GGA-PBEsol run on BaAg₂SiSe₂Te₂ in C2 finished: volume of the conventional unit cell = 443.4 Å³, number of formula units Z = 2
EAM (force field) run on W₂FePt₉ in P4/mmm finished: volume of the conventional unit cell = 182.3 Å³, number of atoms in the cell = 12, volume per atom = 15.20 Å³
r²SCAN run on La₂AgP₂O in C2/m finished: unit cell volume (24 atoms) = 509.2 Å³, volume per atom = 21.22 Å³
rVV10 run on C₁₄H₈S₆ in P2₁/c (remark: doubtful: the cell isn't fully relaxed) finished: conventional cell volume (112 atoms) = 1434 Å³